DFT results

- rhombohedral lanthanum ferrite, (10-11) facet, terminated by half a layer of LaO over O: r2SCAN+U position of filled surface states above the valence band edge 0.13 eV, directionally averaged tensile surface stress 0.3 N/m